compound & symmetry & system & functional & remark & total magnetic moment per atom [μ_B/atom] \\
\hline
NpSeBr9 & P21/m & - & r2SCAN+rVV10 & - & 0.18 \\
Sc3In2Al & P4/mmm & - & r2SCAN meta-GGA & - & 0.00 \\
Ru2Ir9Co & P4/mmm & - & DFT-LDA & doubtful & 0.01 \\
SrMgFe2 & Cmcm & - & r2SCAN meta-GGA & the magnetic order is undecided & 0.00 \\
Zn5NiO6 & C2/m & sheared by +3% between the [100] and [010] axes & r2SCAN meta-GGA & - & 0.17 \\
Na4ThNp3S8 & R-3m & - & r2SCAN meta-GGA & - & 0.81 \\
CuAmO2 & R-3m & - & r2SCAN meta-GGA & - & 0.00 \\
CaMnCuAs2 & I-4m2 & - & r2SCAN meta-GGA & - & 0.80 \\
NaFeF6 & R-3 & - & RS-DDH & - & 0.38 \\
TiCr2S6 & C2/m & +1.5% uniaxial strain parallel to [010] & HSE06 hybrid DFT & - & 0.51 \\
VRh3Pt2 & Cmmm & - & r2SCAN meta-GGA & - & 0.00 \\
CsNaF2 & P4/nmm & - & r2SCAN+rVV10 & - & 0.00 \\
Pb2Fe2OS2F2 & I4/mmm & biaxially strained by -3% in the (001) plane & HISS & - & 0.89 \\
BaAgMgCl6 & C2 & - & r2SCAN+rVV10 & - & 0.00 \\
MnCo2 & Cmcm & - & r2SCAN meta-GGA & - & 2.35 \\
Sc11Ru4Sn9 & Cmmm & - & r2SCAN meta-GGA & - & 0.06 \\
MnSc2HfS6 & R3 & - & r2SCAN meta-GGA & - & 0.00 \\
Rb5OsO6 & C2/m & - & r2SCAN meta-GGA & - & 0.08 \\
Cr3NbS8 & R-3m & - & r2SCAN meta-GGA & - & 0.59 \\
Zr2RhPt9 & P4/mmm & - & r2SCAN meta-GGA & - & 0.00 \\
La4NiSn3 & Pmm2 & - & r2SCAN meta-GGA & - & 0.00 \\
Si4C3 & I213 & - & r2SCANh & - & 0.00 \\
Mn2VI6 & Pnnm & - & r2SCAN+U+rVV10 & - & 0.00 \\
MgCuZn & Imma & - & r2SCAN meta-GGA & - & 0.00 \\